According to r2SCAN meta-GGA, Sc₂Co₃Si in P6₃/mmc has a density of 5.90 g/cm³, an energy above competing phases of 15 meV/atom, a cohesive energy of 5.00 eV/atom and a states at Fermi level of 0.68 per eV per atom.
According to r2SCAN meta-GGA, AgAsSe₂ in R3̄m has a density of 6.60 g/cm³, an energy above competing phases of 69 meV/atom and a cohesive energy of 2.78 eV/atom.
According to GGA-PBEsol, CaAg₆Si₂ in P4/mmm has a density of 7.72 g/cm³, an energy above competing phases of 13 meV/atom and a states at Fermi level of 0.30 per eV per atom.
At the r2SCAN meta-GGA level, scheelite-type BaMoO₄ shows a density of 4.91 g/cm³, an energy above competing phases of -116 meV/atom and a cohesive energy of 5.93 eV/atom. As measured, it has a density of 4.975 g/cm³ (scheelite).
At the r2SCAN meta-GGA level, B15C24N13 in P-6 shows a density of 2.16 g/cm³, an energy above competing phases of 40 meV/atom and a cohesive energy of 7.15 eV/atom.
According to r2SCAN meta-GGA, Sc₆Sb₅Te in C2/m has a density of 5.47 g/cm³, an energy above competing phases of -3 meV/atom, a cohesive energy of 4.44 eV/atom and a states at Fermi level of 0.23 per eV per atom.
At the r2SCAN meta-GGA level, Ti₂Ir₂Au₂Al in Amm2 shows a density of 13.80 g/cm³, an energy above competing phases of 63 meV/atom, a cohesive energy of 5.63 eV/atom and a states at Fermi level of 0.41 per eV per atom.
At the r2SCAN meta-GGA level, Mo3Al2C in P4132 shows a density of 7.31 g/cm³, an energy above competing phases of 60 meV/atom, a cohesive energy of 5.48 eV/atom and a states at Fermi level of 0.61 per eV per atom.
At the r²SCAN+D3(BJ) level, COTe in R3m shows a density of 3.137 g/cm³, a mean distance to the nearest neighbour of 1.413 Å, a lattice constant a of 6.747 Å, a lattice constant c of 6.269 Å and a mean distance from the Te site to its first shell of neighbours of 1.927 Å.
According to r²SCAN+rVV10, FeScSe₃ in C2/m has a density of 4.62 g/cm³, an energy above competing phases of 77 meV/atom and a cohesive energy of 4.55 eV/atom.
At the r²SCAN+rVV10 level, BAlSiOx glass (B:Al:Si = 51:29:20) (remark: a learned potential made the glass) shows a density of 2.238 g/cm³, a Young's modulus of 56.9 GPa, a mean coordination of the cations of 3.58, a mean bond length of 1.563 Å and a formation energy of -2.79 eV/atom.
According to r2SCAN meta-GGA, Cd3BeS4 in Pmn21 has a density of 4.47 g/cm³, an energy above competing phases of 23 meV/atom and a cohesive energy of 3.23 eV/atom.